Computed values

Crystal  Symmetry  Theory  DOS at E_F [per eV per atom]
rhombohedral As3 C1 Se4 Y8  R-3m  r²SCAN  0.32